Simulation summary

triclinic C12H22B12Cl12N4 (P-1, triclinic) | r²SCAN+rVV10 shifted to the HSE06 gap | threshold energy for direct absorption of 1 per micrometer: 5.71 eV | calculated absorption edge offset above E_g: 1.01 eV | threshold energy for direct absorption of 10 per micrometer: 6.16 eV | α_dir(589 nm): 0.00 per μm | ideal solar cell efficiency η (thickness L = 0.5 μm, direct absorption): 0.0 %
WO(PO4) (C2/c) | HSE06 | calculated bandgap: 1.0 eV
monoclinic NaAg2RuBr8 (P2/m, monoclinic), 99Ru Mössbauer parameters | r²SCAN+rVV10 | Ru isomer shift δ (vs. Ru metal): -0.50 mm/s | Ru quadrupole interaction eQV_zz: 0.79 mm/s | electric field gradient V_zz at Ru: 10.2 ×10²¹ V/m² | Ru-site field-gradient asymmetry parameter: 0.91
Na2RuO3 (C2/c) | r2SCAN (remark: without LO-TO splitting) | highest phonon wavenumber at q = 0 (without LO–TO splitting): 584 cm^-1
monoclinic Ag3GeSe2S2 (C2, monoclinic) | r2SCAN | electronic density of states at the Fermi level N(E_F): 0.91 per eV per atom
HfPtAu2 (Pmmn) | r2SCAN | L* value: 74 | colour parameter a*: -1 | CIE b*: -2 | CIELAB chroma: 2
tetragonal SrCu6As2 (P4/mmm, tetragonal) | r2SCAN | G-modulus: 28.7 GPa | modulus of elasticity: 76.9 GPa | Poisson's ratio σ: 0.34 | calculated density: 7.14 g/cm³ | bulk modulus −V(∂P/∂V): 79.3 GPa | A^U: 3.0
monoclinic Zn2AuTe3 (Cc, monoclinic) | HSE06 | calculated bandgap: 0.0 eV
monoclinic LaAg2Sn2 (P21/m, monoclinic) | r2SCAN | unscreened intraband plasma energy: 3.52 eV | minimum unscreened plasma energy over polarizations: 3.00 eV | lowest bulk plasmon energy: 12.10 eV | plasmonic quality factor −ε_1/ε_2 at 633 nm: 0.02 | percentage of solar radiation absorbed by an opaque slab: 43 % | T_vis of a 10 nm film: 24 %
Sc3NbMn4 (Pmmm) | PBEsol | formation energy from the elements: 0.1 eV per atom
InTiO3 (P2/m) | r²SCAN+U | net magnetization: 0.0 μB per atom
trigonal InAl3N2P2 (P3m1, trigonal), in the GaAl3N2P2 lattice | HSE06 | calculated min. direct gap: 0.454 eV
Cu2Ga2SeS3 (C2) | r²SCAN with spin–orbit coupling (remark: The undoped crystal's own electrons and holes change the coefficient by 10 μV/K or more up to 10¹⁸ per cm³ at 900 K, and the second set's often at heavier doping and lower temperature too. Those values hang on the gap, and on giving electrons and holes the same relaxation time. r2SCAN usually makes a gap too narrow. HSE06 gives these bands a gap of 1.93 eV) | intrinsic S(600 K) along the σ_max axis: -515 μV K⁻¹ | intrinsic S(900 K) along the σ_max axis: -376 μV K⁻¹ | intrinsic thermopower along the second most conductive direction at 600 K: -649 μV K⁻¹ | intrinsic thermopower along the second most conductive direction at 900 K: -428 μV K⁻¹ | intrinsic thermopower along the third most conductive direction at 600 K: -732 μV K⁻¹ | intrinsic thermopower along the third most conductive direction at 900 K: -461 μV K⁻¹
tetragonal NiPd2Cu (P4/mmm, tetragonal) | r2SCAN | Pd quadrupolar coupling constant C_Q (absolute value): 31.6 MHz | highest ν_NQR(Pd): 9.47 MHz | electric field gradient V_zz at Cu: -0.58 ×10²¹ V/m² | Cu-site field-gradient asymmetry parameter: 0.00 | Cu quadrupolar coupling constant C_Q (absolute value): 3.09 MHz | highest ν_NQR(Cu): 1.54 MHz
orthorhombic SrCaRh2In4 (Amm2, orthorhombic) | r2SCAN | interband ε_2 at 0.5 eV: 43 | interband ε_2 at 0.75 eV: 33 | interband ε_2 at 1 eV: 27 | interband ε_2 at 1.25 eV: 28 | interband ε_2 at 1.5 eV: 19 | interband ε_2 at 2 eV: 10
orthorhombic Mg2Al4Si5O18 (Cccm, orthorhombic), V_Al^{0}, Wyckoff 8k, frac. coords. 0.25 0.25 0.25, μ_Al at the Al-rich limit | r2SCAN | E_f: 13.3 eV